Calculations on TlSe-type thallium indium ditelluride with DFT (r2SCAN) yield a unit cell volume of 545.6 Å³ and a number of atoms in the cell of 16.

Calculations on vanadium nitride in Fm-3m, cubic with MACE-MPA-0 (machine-learned potential) yield a unit-cell volume of 67.40 Å³ and a number of formula units Z of 4.

With SCC-DFTB+LJ (tight binding), we obtain for body-centered tetragonal carbon a unit cell volume of 48.84 Å³ and a number of atoms in the cell of 8.

Calculations on Mg3La3PdIn2 in P-62m, hexagonal with DFT (r2SCAN) yield a volume of the conventional unit cell (9 atoms) of 245.7 Å³ and a volume per atom of 27.30 Å³.

Calculations on SrGeP2 in P3m1 with DFT (PBEsol) yield a conventional cell volume (4 atoms) of 111.2 Å³.

Calculations on Pb2SnTiO6 in P4mm, tetragonal with DFT (PBEsol) yield a cell volume V (10 atoms) of 131.6 Å³.

With r2SCAN+rVV10, we obtain for indium monofluoride in P4/nmm, tetragonal a unit-cell volume (4 atoms) of 75.10 Å³.

Calculations on Co4Ni8CuZn3 in Pm-3m with DFT (r2SCAN) yield a conventional cell volume of 179.7 Å³ and a number of formula units Z of 1.

Calculations on Mg2Pt6B in Fm-3m, cubic with DFT-LDA yield a unit-cell volume of 512.5 Å³, a number of formula units Z of 4 and a volume per atom of 14.24 Å³.

With optB88-vdW, we obtain for CuGe4Se3Te2 in I4mm, tetragonal a unit-cell volume (Z = 2) of 495.3 Å³ and a volume per atom of 24.76 Å³.

Calculations on Li4Pd3AuPb4 in C222, orthorhombic with DFT (PBEsol) yield a unit cell volume (Z = 2) of 488.7 Å³ and a volume per atom of 20.36 Å³.

With DFT (r2SCAN), we obtain for Sc2WB3 in Cmcm a unit cell volume (24 atoms) of 285.1 Å³.

Calculations on ZnHPO4·H2O in P-1, triclinic with r2SCAN+rVV10 yield a cell volume V of 561.0 Å³ and a number of atoms in the cell of 60.

Calculations on CoPdAgIn in Pmmm, orthorhombic with vdW-DF-C09 (remark: doubtful: it relaxed to a cell whose proportions differ from the given one's by over 8%) yield a unit cell volume of 61.71 Å³ and a number of atoms in the cell of 4.

Calculations on CaCu5-type SrCu5 in P6/mmm, hexagonal with DFT (PBEsol) yield a cell volume of 91.30 Å³ and a number of formula units Z of 1.

Calculations on Au2AgSn in P4/mmm, tetragonal with DFT (r2SCAN) yield a unit cell volume (Z = 1) of 77.38 Å³.

With DFT (r2SCAN), we obtain for Rh2NbGa in Fm-3m, cubic a unit cell volume (16 atoms) of 239.2 Å³.

With DFT (PBEsol), we obtain for In3BAs4 in Amm2, orthorhombic a volume of the unit cell (16 atoms) of 387.1 Å³.

With DFT (r2SCAN), we obtain for technetium triiodide in Pmmn, orthorhombic a cell volume (Z = 4) of 592.0 Å³.

With DFT (PBE), we obtain for Pt7Ag in Fm-3m, cubic a cell volume (Z = 4) of 505.0 Å³.

With DFT (r2SCAN), we obtain for Ni14CuIn in Amm2 a volume of the unit cell (32 atoms) of 356.8 Å³ and a volume per atom of 11.15 Å³.

Calculations on BaSrCdAs2 in Cmc21, orthorhombic with hybrid DFT (HSE06) yield a volume of the conventional unit cell of 613.1 Å³ and a number of atoms in the cell of 20.

With DFT (r2SCAN), we obtain for CaY3Au6 in P4/mmm, tetragonal a unit cell volume of 218.5 Å³ and a number of atoms in the cell of 10.

Calculations on NaTiO(BO3) in Pnma with DFT (r2SCAN) yield a volume of the conventional unit cell of 303.5 Å³ and a number of formula units Z of 4.

With DFT (r2SCAN), we obtain for PtPd2Al in I4/mcm, tetragonal a unit cell volume (Z = 4) of 233.1 Å³.

Calculations on Bi2SSe2 in Pnma with r2SCAN+rVV10 yield a cell volume of 540.5 Å³ and a number of formula units Z of 4.

With DFT (PBE), we obtain for AuPSn2O6 in Pmm2, orthorhombic a unit cell volume of 134.4 Å³ and a number of atoms in the cell of 10.

With DFT (PBEsol), we obtain for Cr3Hf2Ta3C8 in P2/m, monoclinic a unit cell volume of 165.0 Å³ and a number of atoms in the cell of 16.

With hybrid DFT (HSE06), we obtain for Sc3VO6 in R-3, rhombohedral a volume of the conventional unit cell (hexagonal axes) of 686.4 Å³ and a number of atoms in the cell of 60.

Calculations on L12 CrPd3 with HSEsol (remark: not the ground state) yield a unit cell volume (4 atoms) of 57.90 Å³.

Calculations on Cs2AuBr in R3m with SCAN+rVV10 yield a conventional cell volume (hexagonal axes) of 554.5 Å³ and a number of formula units Z of 3.

Calculations on WGa in Cmcm with DFT (PBEsol) yield a cell volume V of 119.8 Å³ and a number of formula units Z of 4.